Task: estimate the DFT (r2SCAN) result for Pt4Ge [I4/mmm, #139].
Answer: unit cell volume (Z = 4) 322.0 Å³ and volume per atom 16.10 Å³

Q: What does DFT (r2SCAN) give for BaPtSn2Si [I4mm, #107]?
A: The unit cell volume is 244.4 Å³, the number of formula units Z is 2 and the volume per atom is 24.44 Å³.

Q: What does DFT-PBEsol give for Nb5C2Ge2Sn [R3m, #160]?
A: The unit cell volume (hexagonal axes) is 523.2 Å³ and the number of atoms in the cell is 30.

Q: What does hybrid DFT (HSE06) give for Au5Sn [P-1, #2]?
A: The unit cell volume (6 atoms) is 110.7 Å³ and the volume per atom is 18.46 Å³.

Task: estimate the DFT (r2SCAN) result for LaScSn6 [P4/mmm, #123].
Answer: unit cell volume (Z = 1) 207.9 Å³

Q: What does SevenNet-l3i5 (machine-learned potential) give for Dy2CF2 [P-3m1, #164]?
A: The unit cell volume is 74.79 Å³ and the number of atoms in the cell is 5.

Q: What does PET-OMAD-S (machine-learned potential) give for Ti2PtPdSi2 [Pmn2_1, #31]?
A: The unit cell volume is 173.9 Å³ and the number of formula units Z is 2.

Task: estimate the r²SCAN+U+rVV10 result for CuBeO2 [P42/mmc].
Answer: unit cell volume 69.20 Å³ and number of atoms in the cell 8